{"formula": "Hf3ZnC2", "sg": "P63/mmc", "xc": "r²SCAN", "volume per atom [Å³/atom]": 15}
{"formula": "Ti4GeN3", "sg": "P63/mmc", "xc": "r²SCAN", "volume per atom [Å³/atom]": 11}
{"formula": "C₄Nb₅Mo₃", "sg": "Cm", "xc": "r²SCAN", "volume per atom [Å³/atom]": 13}
{"formula": "ZnBe2Te3", "sg": "Cmc21", "xc": "r2SCAN+rVV10", "volume per atom [Å³/atom]": 24}
{"formula": "Hg2Zn3Te5", "sg": "R3m", "xc": "WC", "volume per atom [Å³/atom]": 31}
{"formula": "Cr6PdGa4", "sg": "P4/mmm", "xc": "r²SCAN", "volume per atom [Å³/atom]": 15}
{"formula": "Tl3NiCl6", "sg": "P21/c", "xc": "r2SCAN+U+rVV10", "volume per atom [Å³/atom]": 26}
{"formula": "ordered Hg₀.₄Cd₀.₆S₀.₆Te₀.₄", "sg": "R3m", "xc": "LDA", "volume per atom [Å³/atom]": 28}
{"formula": "kawazulite (Bi₂Te₂Se)", "case": "+0.75% [1-100] uniaxial strain", "xc": "rVV10", "volume per atom [Å³/atom]": 34}
{"formula": "Ti₃Te₇ (titanium telluride)", "sg": "P-3", "xc": "r2SCAN+rVV10", "volume per atom [Å³/atom]": 28}
{"formula": "intermetallic HfPdMn", "sg": "I4mm", "xc": "PBEsol", "remark": "not the ground state", "volume per atom [Å³/atom]": 16}
{"formula": "ordered Sr₁.₅Ca₀.₅Bi₃", "sg": "C2", "xc": "PBEsol", "volume per atom [Å³/atom]": 34}